Calculated properties

Task: estimate the r2SCAN with spin–orbit coupling result for holes in AgRhS2 (R-3m) (remark: The undoped crystal's own electrons and holes change the coefficient by 10 μV/K or more up to 10¹⁸ per cm³ at 600 K and up to 10¹⁹ at 900 K, and the second set's often at heavier doping and lower temperature too. Those values, of which some even have their sign reversed, hang on the gap, and on giving electrons and holes the same relaxation time. r2SCAN usually makes a gap too narrow. HSE06 gives these bands a gap of 1.64 eV).
Answer: Seebeck coefficient at 900 K (doping 1e+18 per cm³) -244 μV/K, Seebeck coefficient at 900 K (doping 1e+19 per cm³) 489 μV/K, Seebeck coefficient at 900 K (doping 1e+20 per cm³) 433 μV/K and Seebeck coefficient at 900 K (doping 1e+21 per cm³) 240 μV/K

Q: What does HSE06 with spin–orbit coupling give for valence-band holes in CsCl-type CdO?
A: The Seebeck coefficient at 900 K (doping 1e+18 per cm³) is -15 μV/K, the Seebeck coefficient at 900 K (doping 1e+19 per cm³) is -12 μV/K, the Seebeck coefficient at 900 K (doping 1e+20 per cm³) is 18 μV/K and the Seebeck coefficient at 900 K (doping 1e+21 per cm³) is 159 μV/K.